Calculated properties

At the r²SCAN level, Mn3Ni in P63/mmc shows a unit cell volume (8 atoms) of 103.8 Å³.
At the mBEEF level, Lu2CS in P63/mmc shows a unit cell volume of 139.5 Å³ and a number of atoms in the cell of 8.
According to OFR2, α-NaSbS2 has a unit cell volume (Z = 4) of 374.1 Å³.
At the r²SCAN level, Sc4AuAsTe2 in P2/m shows a unit cell volume (8 atoms) of 187.3 Å³.
According to rev-vdW-DF2, LiCoPO4 in R-3 has a unit cell volume (hexagonal axes) of 497.2 Å³, a number of atoms in the cell of 42 and a volume per atom of 11.84 Å³.
At the r²SCAN level, ordered SnSe0.5S1.5 in R-3m shows a unit cell volume (hexagonal axes) of 883.2 Å³ and a number of atoms in the cell of 36.
At the rigid-ion Morse (force field) level, BaSrTiSnO6 in F-43m shows a unit cell volume (40 atoms) of 523.2 Å³.
At the PET-OMat-S (machine-learned potential) level, MgIn2SnN4 in I-42m shows a unit cell volume (16 atoms) of 243.5 Å³.
At the revPBE level, RbTiO(PO4) in Pna21 shows a unit cell volume of 951.7 Å³ and a number of atoms in the cell of 64.
At the PBEsol level, Rb2Ga2SiGe in Amm2 shows a unit cell volume of 346.9 Å³ and a number of formula units Z of 2.
According to SevenNet-l3i5 (machine-learned potential), khatyrkite (Al2Cu) has a unit cell volume (12 atoms) of 178.2 Å³.
At the r²SCAN level, LaTc4Ge2 in Cmmm shows a unit cell volume (14 atoms) of 250.5 Å³.
At the r²SCAN level, Ac3NiAs6 in P21/m shows a unit cell volume of 508.8 Å³ and a number of formula units Z of 2.
According to r2SCAN+D3(BJ)-ATM, Rh2Pt in Immm has a unit cell volume (6 atoms) of 84.91 Å³.
According to PBEsol, cubic Ag2O in Pn-3m has a unit cell volume of 104.4 Å³, a number of atoms in the cell of 6 and a volume per atom of 17.41 Å³.
At the MACE-MPA-0 (machine-learned potential) level, Li2GaBS4 in I-4 shows a unit cell volume of 282.3 Å³ and a number of atoms in the cell of 16.